| Crystal | Symmetry | System | Theory | Remark | Result |
|---|---|---|---|---|---|
| GaAl5 | No. 164 | (10-10) surface plane, 9.9 Å film | r2SCAN meta-GGA | - | mean density of states in a window of roughly ±0.2 eV centred on EF 0.393 states/eV per atom |
| NiAg2Al3 | No. 156 | - | r2SCAN meta-GGA | - | mean density of states in a window of roughly ±0.2 eV centred on EF 0.368 states/eV per atom |
| RuPt4Pd | No. 123 | (110) surface plane, 7.7 Å film | HSE06 hybrid DFT | - | mean density of states in a window of roughly ±0.2 eV centred on EF 0.951 states/eV per atom |
| PdSnSe3 | P21/m | sheet, 1 layer | v2-sregTM | doubtful: the k-mesh, or the interpolation on it, may be too coarse | mean density of states in a window of roughly ±0.2 eV centred on EF 0.378 states/eV per atom |
| CuGaAl | F-43m | - | DFT-LDA | - | mean density of states in a window of roughly ±0.2 eV centred on EF 0.286 states/eV per atom; mean magnitude of the group velocity on the Fermi surface 11.61 10⁵ m/s |
| V2CO | No. 141 | - | SG4 | - | mean density of states in a window of roughly ±0.2 eV centred on EF 0.827 states/eV per atom |
| NbSn2S2Se4 | No. 156 | +2.4% biaxial strain in the (0001) plane | SCAN+rVV10 | - | mean density of states in a window of roughly ±0.2 eV centred on EF 0.556 states/eV per atom; direction-averaged in-plane stress σip (positive for tension) 2.792 GPa |
| Pt2CuGa | No. 139 | - | optB86b-vdW | - | mean density of states in a window of roughly ±0.2 eV centred on EF 0.253 states/eV per atom; mean magnitude of the group velocity on the Fermi surface 9.591 10⁵ m/s |
| Ni2AsSe2 | - | ultrathin sheet | vdW-DF | - | mean density of states in a window of roughly ±0.2 eV centred on EF 0.514 states/eV per atom |
| TaNi2B2 | I4/mmm | on the lattice of HfNi2B2 | rMS-RPBEl | - | mean density of states in a window of roughly ±0.2 eV centred on EF 0.625 states/eV per atom |
| ReTe2 | No. 194 | - | optB88-vdW | - | mean density of states in a window of roughly ±0.2 eV centred on EF 0.737 states/eV per atom; shear modulus (VRH average) 12.89 GPa; modulus of elasticity (Hill average) 34.96 GPa; C11 96.70 GPa; C12 78.93 GPa; C13 11.19 GPa |
| ScCu4Zn | F-43m | - | HSE06 hybrid DFT | - | mean density of states in a window of roughly ±0.2 eV centred on EF 0.382 states/eV per atom |